TiO2 (rutile, P42/mnm, Z = 2) by measurement -> volume of the conventional unit cell 62.43 Å³, or 10.41 Å³ per atom